First-principles data

r2SCAN gives YBiSb$_{2}$O$_{8}$ (#13) a unit cell volume of 311.8 Å³, a number of formula units Z of 2 and a volume per atom of 12.99 Å³.

r2SCAN predicts that EuZrSi$_{3}$O$_{9}$ (#188) has a unit cell volume of 382.5 Å³ and a number of atoms in the cell of 28.

r²SCAN+rVV10 gives Rb3N2F9 (P321) a unit cell volume (Z = 1) of 286.7 Å³.

PET-MAD-S 1.6 (machine-learned potential) gives cubic GeTe (Fm-3m) a unit cell volume (8 atoms) of 213.1 Å³ and a volume per atom of 26.64 Å³.

LDA predicts that ZnAlSbTe (#160) has a unit cell volume (hexagonal axes) of 340.2 Å³ and a number of formula units Z of 3.

PBEsol predicts that PtNi3Ge4 (P4/mmm) has a unit cell volume of 106.8 Å³, a number of atoms in the cell of 8 and a volume per atom of 13.35 Å³.

PBEsol predicts that Sr$_{2}$Ba$_{2}$SiGe (#74) has a unit cell volume of 848.9 Å³ and a number of formula units Z of 4.

r²SCAN+D3(BJ) predicts that GeSSe (C2/m) has a unit cell volume (Z = 4) of 257.1 Å³.

HSE03 gives Hf$_{2}$SnBiSb$_{2}$ (#8) a unit cell volume of 585.5 Å³ and a number of formula units Z of 4.

LDA gives Sc$_{3}$IrRuTl (#139) a unit cell volume of 423.9 Å³ and a number of formula units Z of 4.

rev-vdW-DF2 predicts that Mg$_{2}$AlGaTe$_{2}$Se$_{3}$ (#12) has a unit cell volume (Z = 4) of 930.3 Å³.

PBEsol+U predicts that Ca$_{2}$ZrTiO$_{6}$ (#25) (remark: doubtful: it relaxed to a cell whose proportions differ from the given one's by over 8%) has a unit cell volume of 130.5 Å³ and a number of formula units Z of 1.